Computed values

compound	space group	system	method	remark	hole effective mass (harmonic mean over directions) [m_0]
trigonal ScGaN₂	P3m1	-	DFT-r2SCAN	-	2.457
hexagonal Sr₆GaN₅	P6₃/mcm	(0001) biaxial strain, ε = +1%	DFT-PBEsol	doubtful: the gap is so narrow that the bands may be inverted	2.162